Simulation summary

Q: What does r²SCAN+D3(BJ)-ATM give for Sc3RhGa2 (P4/mmm)?
A: The conventional cell volume is 106.4 Å³ and the number of atoms in the cell is 6.

Q: What does DFT-HSE06 give for Y2Ag2Ga3 (C2/m)?
A: The volume of the unit cell is 285.0 Å³, the number of atoms in the cell is 14 and the volume per atom is 20.36 Å³.

Q: What does DFT-HSE06 give for Ca2Mg2As2O (I4/mmm)?
A: The conventional cell volume is 266.4 Å³ and the number of formula units Z is 2.

Q: What does PET-OMat-S (machine-learned potential) give for Cs2AuAs (Cmcm)?
A: The volume of the unit cell (16 atoms) is 621.4 Å³ and the volume per atom is 38.84 Å³.

Q: What does DFT-PBEsol give for ordered In0.4Al0.6As (C2) (remark: doubtful)?
A: The volume of the conventional unit cell is 496.6 Å³, the number of atoms in the cell is 20 and the volume per atom is 24.83 Å³.

Task: estimate the DFT-r2SCAN result for BaRh2Ga5 (C2/m).
Answer: unit cell volume 317.9 Å³ and number of formula units Z 2

Q: What does DFT-PBEsol give for Nb3P2 (P4/mbm)?
A: The unit cell volume (10 atoms) is 150.7 Å³.

Task: estimate the DFT-HSE06 result for Co2Pd3Pt3 (Fmmm).
Answer: volume of the conventional unit cell 467.4 Å³ and number of formula units Z 4